DFT results

ZnGaAlO4 (Imma), Si on Ga's site, in the growth that favours it most / r2SCAN with HSE06 band edges / formation energy E_f of the defect with charge +1 for a Fermi level at the top of the valence band -2.99 eV / formation energy E_f of the defect with charge 0 for a Fermi level at the top of the valence band 2.06 eV
Hg3CdS4 (I-42m), S vacancy, in the growth that favours it most / r2SCAN+rVV10 with HSE06 band edges (remark: further charges may be stable) / formation energy E_f of the defect with charge +2 for a Fermi level at the top of the valence band -0.31 eV / formation energy E_f of the defect with charge 0 for a Fermi level at the top of the valence band 1.12 eV
Ga2GeSe (No. 122), Ge_i, at the defect's most favorable μ limit / r2SCAN with HSE06 band edges / formation energy E_f of the defect with charge +3 for a Fermi level at the top of the valence band 2.48 eV / formation energy E_f of the defect with charge +2 for a Fermi level at the top of the valence band 1.70 eV / formation energy E_f of the defect with charge +1 for a Fermi level at the top of the valence band 2.33 eV / formation energy E_f of the defect with charge 0 for a Fermi level at the top of the valence band 3.05 eV / formation energy E_f of the defect with charge -1 for a Fermi level at the top of the valence band 4.07 eV / formation energy E_f of the defect with charge -2 for a Fermi level at the top of the valence band 4.87 eV
stannite Cu2ZnGeSe4 (No. 121), Al_Zn, at the defect's most favorable μ limit / r2SCAN with HSE06 band edges / formation energy E_f of the defect with charge +1 for a Fermi level at the top of the valence band 0.02 eV / formation energy E_f of the defect with charge 0 for a Fermi level at the top of the valence band 0.82 eV
marcasite-type OsTe2, O_Te, at the defect's most favorable μ limit / r2SCAN with HSE06 band edges (remark: further charges may be stable) / formation energy E_f of the defect with charge +3 for a Fermi level at the top of the valence band 3.48 eV / formation energy E_f of the defect with charge +2 for a Fermi level at the top of the valence band 3.42 eV / formation energy E_f of the defect with charge +1 for a Fermi level at the top of the valence band 3.52 eV / formation energy E_f of the defect with charge 0 for a Fermi level at the top of the valence band 3.48 eV / formation energy E_f of the defect with charge -1 for a Fermi level at the top of the valence band 4.42 eV / formation energy E_f of the defect with charge -3 for a Fermi level at the top of the valence band 6.70 eV
ScVO2(SeO3)2 (P21/c), O vacancy, site 4e at 0.5 0.57 0.97, in the growth that favours it most / r2SCAN with HSE06 band edges / formation energy E_f of the defect with charge +2 for a Fermi level at the top of the valence band -1.31 eV / formation energy E_f of the defect with charge +1 for a Fermi level at the top of the valence band 0.21 eV / formation energy E_f of the defect with charge 0 for a Fermi level at the top of the valence band 2.54 eV / formation energy E_f of the defect with charge -1 for a Fermi level at the top of the valence band 5.20 eV / formation energy E_f of the defect with charge -2 for a Fermi level at the top of the valence band 8.75 eV
Ba2LaTaO6 (No. 12), V_Ba, at the defect's most favorable μ limit / r2SCAN with HSE06 band edges (remark: further charges may be stable) / formation energy E_f of the defect with charge +2 for a Fermi level at the top of the valence band 1.92 eV / formation energy E_f of the defect with charge 0 for a Fermi level at the top of the valence band 3.41 eV / formation energy E_f of the defect with charge -1 for a Fermi level at the top of the valence band 4.11 eV / formation energy E_f of the defect with charge -2 for a Fermi level at the top of the valence band 5.24 eV
ordered Mg0.4Cd0.6Se (No. 119), F_Se, defect at 4f (0, 0.5, 0.65), synthesis conditions under which it forms most readily / r2SCAN+rVV10 with HSE06 band edges (remark: further charges may be stable) / formation energy E_f of the defect with charge +1 for a Fermi level at the top of the valence band -0.01 eV / formation energy E_f of the defect with charge -1 for a Fermi level at the top of the valence band 3.70 eV
BiGeTe3 (No. 162), Se_Te, at the defect's most favorable μ limit / r2SCAN+rVV10 with HSE06 band edges / formation energy E_f of the defect with charge 0 for a Fermi level at the top of the valence band 0.01 eV / formation energy E_f of the defect with charge -2 for a Fermi level at the top of the valence band 1.69 eV
IrPS (No. 198), V_Ir, at the defect's most favorable μ limit / r2SCAN with HSE06 band edges (remark: further charges may be stable) / formation energy E_f of the defect with charge +3 for a Fermi level at the top of the valence band 1.18 eV / formation energy E_f of the defect with charge +2 for a Fermi level at the top of the valence band 1.70 eV / formation energy E_f of the defect with charge +1 for a Fermi level at the top of the valence band 2.41 eV / formation energy E_f of the defect with charge 0 for a Fermi level at the top of the valence band 3.30 eV / formation energy E_f of the defect with charge -1 for a Fermi level at the top of the valence band 4.75 eV / formation energy E_f of the defect with charge -2 for a Fermi level at the top of the valence band 6.57 eV
Mg3Te2Se (No. 9), F_Te, Wyckoff position 4a at (0.39, 0.08, 0.14), chemical potentials most favourable to the defect / r2SCAN+rVV10 with HSE06 band edges / formation energy E_f of the defect with charge +1 for a Fermi level at the top of the valence band -0.28 eV / formation energy E_f of the defect with charge 0 for a Fermi level at the top of the valence band 2.11 eV / formation energy E_f of the defect with charge -1 for a Fermi level at the top of the valence band 4.57 eV / formation energy E_f of the defect with charge -2 for a Fermi level at the top of the valence band 8.37 eV
HfS2 (No. 194), O_S, at the defect's most favorable μ limit / r2SCAN+rVV10 with HSE06 band edges / formation energy E_f of the defect with charge 0 for a Fermi level at the top of the valence band 0.58 eV